First-principles data

## Mg₄Ir₇As₆ in #229
DFT-r2SCAN results
average on-site IFC (Mg): 66 N/m
average on-site IFC (Ir): 175 N/m
average on-site IFC (As): 196 N/m

## TiGeSb in #129
DFT-r2SCAN results
average on-site IFC (Ti): 151 N/m
average on-site IFC (Ge): 126 N/m
average on-site IFC (Sb): 115 N/m

## HfNb3O6 in R-3
DFT-r2SCAN results
average on-site IFC (Hf): 374 N/m
average on-site IFC (Nb): 404 N/m
average on-site IFC (O): 211 N/m

## SnB₄S₇ in #31
DFT-r2SCAN results
average on-site IFC (Sn): 68 N/m
average on-site IFC (B): 240 N/m
average on-site IFC (S): 220 N/m

## CuMn3Sn2S8 in R3m
DFT-r2SCAN results
average on-site IFC (Cu): 65 N/m
average on-site IFC (Mn): 88 N/m
average on-site IFC (Sn): 162 N/m
average on-site IFC (S): 108 N/m

## SrP₃ in #12
DFT-r2SCAN results
average on-site IFC (Sr): 73 N/m
average on-site IFC (P): 166 N/m

## Sr7Bi3O2 in I4/mmm
r2SCAN+rVV10 results
average on-site IFC (Sr): 69 N/m
average on-site IFC (Bi): 62 N/m
average on-site IFC (O): 80 N/m

## MgHfN2 in Pnma
DFT-r2SCAN results
average on-site IFC (Mg): 154 N/m
average on-site IFC (Hf): 398 N/m
average on-site IFC (N): 242 N/m